Computed values

At the r2SCAN + SOC level, p-type carriers in La₂Li₂Si₃ [Cmcm] (remark: The undoped crystal's own electrons and holes change the coefficient by 10 μV/K or more up to 10²⁰ per cm³ at 300 K, up to 10²¹ at 600 K and up to 10²¹ at 900 K, and the second set's often at heavier doping and lower temperature too. Those values, of which some even have their sign reversed, hang on the overlap, and on giving electrons and holes the same relaxation time. r2SCAN can close a real gap. HSE06 gives these bands no gap) shows a thermoelectric power at 600 K and a carrier density of 1e+18 cm⁻³ of -13 μV K⁻¹, a thermoelectric power at 600 K and a carrier density of 1e+19 cm⁻³ of -12 μV K⁻¹, a thermoelectric power at 600 K and a carrier density of 1e+20 cm⁻³ of -6 μV K⁻¹ and a thermoelectric power at 600 K and a carrier density of 1e+21 cm⁻³ of 24 μV K⁻¹.
According to r2SCAN+rVV10, Fe₂GeSi [P4/mmm] has a shear modulus of 89 GPa and an elastic modulus (E) of 239 GPa.
According to r2SCAN, AuLa₂Si [P2₁/m] has an enthalpy of formation of -0.80 eV per atom.
At the r2SCAN+rVV10 level, a (110)-oriented In₅As₃S₃ surface [Pmm2] (half a layer of In termination above S, from the bulk band edges) shows a CBM depth below vacuum of 4.86 eV.
According to r2SCAN+rVV10 with HSE06 band edges, F on Se's site in Ga5As3Se3 [Pmm2] (site 1b at 0 0.5 0.76) has a (+1/-1) thermodynamic transition level above the valence band edge of 1.11 eV and a (+1/-1) thermodynamic transition level below the conduction band edge of 0.36 eV.
According to r2SCAN+rVV10, AmLiFr₂I₆ [Fm3̄m] has an average Bader charge of Fr of 0.85 e, an average Bader charge of Li of 0.91 e, an average Bader charge of Am of 1.70 e and an average Bader charge of I of -0.72 e.
According to r2SCAN, Sc₈CTe₄S₃ [R3̄m] has an average Bader volume of Sc of 11.4 Å^3, an average Bader volume of C of 20.7 Å^3, an average Bader volume of Te of 35.2 Å^3 and an average Bader volume of S of 25.8 Å^3.
At the r2SCAN+rVV10 level, ZrSe₂ (zirconium diselenide) [R3̄m] shows a pressure coefficient of the band gap dE_g/dP of -118 meV/GPa, a calculated hydrostatic deformation potential of the gap (dE_g/dlnV) of 3.17 eV, a calculated dE_g^dir/d ln V of 0.76 eV and a B of 26.8 GPa.
At the r2SCAN level, Li2TaNbO6 [P4mm] shows a hole effective mass mh* in the (001) plane of 2.6 m0 and a m*h,∥c of 1.1 m0.
According to r2SCAN+rVV10, Bi₄SnSc₅ [I4/m] has a number of electrons in occupied 6s states per Bi atom of 1.7, a DOS-weighted average of E − EF over occupied Bi 6s states of -10.68 eV, a number of electrons in occupied 6p states per Bi atom of 3.9 and a DOS-weighted average of E − EF over occupied Bi 6p states of -2.15 eV.
According to r2SCAN, Rb2BaAcF8 [I-4m2] has a magnetic ordering (Curie) temperature of 33 K, a TMF of 86 K, a Weiss temperature θW of 86 K and a spin-wave bandwidth of 846 meV.
At the r2SCAN level, ZnPd₅Sc₂ [Pbam] shows an ε′(633 nm) of 12 and a dielectric loss factor ε″ at 633 nm wavelength of 32.
According to r2SCAN+U, a random alloy of Gd0.25Ca0.75TiO3 [Pnma] has an enthalpy of formation of -3.48 eV per atom.
According to r2SCAN, AcBiNa₂F₈ [Pmmm] has an E_above_hull of 44 meV/atom, an atomisation energy per atom of 4.60 eV per atom, a crystal density of 5.78 g/cm^3 and an E_form (SOC) of -3.303 eV per atom.
At the r2SCAN level, Al₂NiNb₃N [Fd3̄m] shows an average Bader volume of Nb of 15.1 Å^3, an average Bader volume of Ni of 20.8 Å^3, an average Bader volume of Al of 10.2 Å^3 and an average Bader volume of N of 9.8 Å^3.
At the r2SCAN level, Au₂NbTi₃C₂ [P3m1] shows a density of states at the Fermi level with spin-orbit coupling of 0.63 per eV per atom.
According to HSE06 + SOC, electron carriers in Cd₄MgTe₅ [I4̄m2] has a thermoelectric power at 600 K and a carrier density of 1e+18 cm⁻³ of -315 μV K⁻¹, a thermoelectric power at 600 K and a carrier density of 1e+19 cm⁻³ of -140 μV K⁻¹ and a thermoelectric power at 600 K and a carrier density of 1e+20 cm⁻³ of -41 μV K⁻¹.
According to HSE06, a carbon-for-oxygen substitution in Ta₃LiO₈ [C2/c] (Wyckoff position 8f (0.12, 0.32, 0.08)) has a (+4/+2) thermodynamic transition level above the valence band edge of 2.82 eV, a (+4/+2) thermodynamic transition level below the conduction band edge of 2.16 eV, a (+2/+1) thermodynamic transition level above the valence band edge of 3.23 eV and a (+2/+1) thermodynamic transition level below the conduction band edge of 1.75 eV.
According to r2SCAN, RhHf₂Sc [Immm] has a resistivity × MFP, worst axis of 20.2 ×10⁻¹⁶ Ω m².
According to r2SCAN, CoRhP [P4/nmm] has a principal EFG component Vzz at the P site of -2.49 ×10²¹ V/m² and an EFG asymmetry parameter η at the P site of 0.00.
At the PBEsol level, IrKRb₂Cl₆ [I4/m] shows a crystal density of 3.606 g/cm^3, a mean nearest-neighbour distance of 2.598 Å, an a of 7.293 Å, a c lattice constant of 10.65 Å and a mean K-site bond distance (CN = 6) of 2.969 Å.
According to r2SCAN + SOC, Rh₄Fe₃Ge [P4/mmm] has a magnetocrystalline anisotropy constant of -1.21 MJ/m³, a magnetocrystalline anisotropy energy of -0.27 meV per magnetic atom and a spin-only magnetisation of 0.42 T.
At the r2SCAN level, MgSc₂YC [P4/mmm] shows an average imaginary part of the interband relative permittivity (800–2500 nm) of 17.
According to r2SCAN, YMg3Rh4 [P4/mmm] has an enthalpy of formation of -0.59 eV per atom.
According to r2SCAN+U, NiMgBi₂O₆ [P2₁/c] has an average Bader volume of Bi of 15.1 Å^3, an average Bader volume of Mg of 4.6 Å^3, an average Bader volume of Ni of 8.4 Å^3 and an average Bader volume of O of 12.4 Å^3.
According to r2SCAN, Cu₃MgY₄ [Pmmm] has a CIE 1976 lightness of 73, a redness (a*) of -1, a b* of 4 and a C* of 4.
According to r2SCAN+rVV10, AgCe₂CsS₅ [I4/mcm] has an E_above_hull of 66 meV/atom, an atomisation energy per atom of 4.77 eV per atom and a crystal density of 5.13 g/cm^3.
According to r2SCAN, Ga₂Cu₂CaBa [P3̄m1] has a crystal density of 5.317 g/cm^3, a mean nearest-neighbour distance of 2.809 Å, an a of 4.463 Å, a c lattice constant of 8.038 Å and a mean Ba-site bond distance (CN = 12) of 3.567 Å.
At the r2SCAN level, InSr₃N₃ [P6₃/m] shows a conduction-band effective mass of 0.23 m0.
According to r2SCAN+rVV10, a-Al–B–O (28.4 at.% Al, 11.6 at.% B and 60 at.% O) (remark: a learned potential made the glass; this method failed its lab check; its conductivities tend to be low) has an Allen–Feldman κ at 600 K of 1.53 W m⁻¹ K⁻¹.
According to r2SCAN, sinoite (disilicon dinitride oxide) (-1.5% [001] uniaxial strain) has a wavenumber of the lowest-lying optical phonon at the Brillouin zone centre (negative if imaginary) of 194.8 1/cm, an isotropic average of the lattice thermal conductivity tensor at room temperature of 95.09 W m⁻¹ K⁻¹ and an orientation-averaged phonon thermal conductivity at room temperature for isotopically pure material of 96.73 W m⁻¹ K⁻¹.
According to vdW-DF-cx, Ta2WSe4Te2 [P3m1] (remark: doubtful: the cell's symmetry or starting geometry may have kept it from a lower structure) has an electronic density of states near the Fermi level (within about 0.4 eV) of 0.593 states/eV per atom.